r2SCAN predicts that ordered Hf0.5Zr0.5O2 (#88) has a unit cell volume of 267.0 Å³ and a number of atoms in the cell of 24.
PET-OMAD-S (machine-learned potential) gives TiVN2 (#166) a volume of the conventional unit cell (hexagonal axes) of 106.1 Å³ and a number of atoms in the cell of 12.
r2SCAN+D4 predicts that LiB8N8 (#156) has a conventional cell volume (Z = 1) of 146.9 Å³.
SCAN+rVV10 predicts that GaAl3SbAs3 (#160) has a unit cell volume (hexagonal axes) of 578.2 Å³ and a number of formula units Z of 3.
r2SCAN gives Pd2Si (palladium silicide) (#225) a unit cell volume (Z = 4) of 184.4 Å³.
PBEsol gives Au4SnSiSb2 (Imma) a conventional cell volume (32 atoms) of 676.8 Å³ and a volume per atom of 21.15 Å³.
SCAN+rVV10 predicts that Na2Li2CaBi2 (#166) has a cell volume V (hexagonal axes) of 546.4 Å³, a number of formula units Z of 3 and a volume per atom of 26.02 Å³.
r2SCAN gives FrTl2In (#11) a cell volume V of 308.2 Å³ and a number of atoms in the cell of 8.